Computed values

We ran r²SCAN on MgCo₂Al₉ in P6/mmm and found that its nearest neighbours (Co–Al) is 2.28 Å and its nearest neighbours (Mg–Al) is 3.41 Å. When AgIrTe₄ in P2/m is calculated with r2SCAN+rVV10, the nearest neighbours (Ir–Te) is 2.65 Å and the nearest neighbours (Ag–Te) is 2.74 Å. When magnesium bismuthide in R3̄c is calculated with r2SCAN+rVV10, the nearest neighbours (Mg–Bi) is 2.90 Å. We ran r2SCAN+rVV10 on C₇H₃ClN₄ in P2₁/c and found that its nearest neighbours (H–N) is 1.03 Å, its nearest neighbours (C–H) is 1.08 Å, its nearest neighbours (C–N) is 1.16 Å, its nearest neighbours (C–C) is 1.37 Å and its nearest neighbours (C–Cl) is 1.72 Å. We ran r²SCAN on Mg4B2S6O25 in P-3 and found that its nearest neighbours (B–O) is 1.35 Å, its nearest neighbours (S–O) is 1.45 Å and its nearest neighbours (Mg–O) is 2.00 Å. When Ca₃ZnMnO₆ in R3̄c is calculated with r2SCAN+U, the nearest neighbours (Mn–O) is 1.91 Å, the nearest neighbours (Zn–O) is 2.15 Å and the nearest neighbours (Ca–O) is 2.35 Å. We ran r2SCAN+rVV10 on NbTe4Br in C2/c and found that its nearest neighbours (Te–Te) is 2.81 Å, its nearest neighbours (Nb–Te) is 2.85 Å and its nearest neighbours (Te–Br) is 2.99 Å. When HgCd₃O₄ in Pmn2₁ is calculated with r²SCAN, the nearest neighbours (Cd–O) is 2.18 Å and the nearest neighbours (Hg–O) is 2.25 Å. We ran r2SCAN+U on Mn₂Pd₃O₈ in C2/m and found that its nearest neighbours (Pd–O) is 1.98 Å and its nearest neighbours (Mn–O) is 2.01 Å. We ran r²SCAN on ZnTi(BO₃)₂ in P2₁/c and found that its nearest neighbours (B–O) is 1.36 Å, its nearest neighbours (Ti–O) is 1.95 Å and its nearest neighbours (Zn–O) is 2.07 Å. When Ti2Fe3Ge in P63/mmc is calculated with r²SCAN, the nearest neighbours (Fe–Fe) is 2.34 Å, the nearest neighbours (Fe–Ge) is 2.46 Å and the nearest neighbours (Ti–Fe) is 2.83 Å. We ran r2SCAN+rVV10 on C₁₁H₁₂ClNO₄S in P1̄ and found that its nearest neighbours (C–H) is 1.08 Å, its nearest neighbours (C–C) is 1.34 Å, its nearest neighbours (C–O) is 1.34 Å, its nearest neighbours (C–N) is 1.39 Å, its nearest neighbours (O–S) is 1.44 Å and its nearest neighbours (C–Cl) is 1.73 Å. When rock salt sodium iodide is calculated with r2SCAN+rVV10, the nearest neighbours (Na–I) is 3.20 Å. We ran r²SCAN on NiZnAs in F4̄3m and found that its nearest neighbours (Ni–As) is 2.43 Å and its nearest neighbours (Ni–Zn) is 2.43 Å. When NbV₂Pt in P4₂/mmc is calculated with r²SCAN, the nearest neighbours (V–V) is 2.45 Å, the nearest neighbours (Nb–Nb) is 2.51 Å and the nearest neighbours (V–Pt) is 2.75 Å. When Ca2Zn6Sn3 in P-62m is calculated with r²SCAN, the nearest neighbours (Zn–Zn) is 2.49 Å, the nearest neighbours (Zn–Sn) is 2.66 Å and the nearest neighbours (Ca–Sn) is 3.32 Å.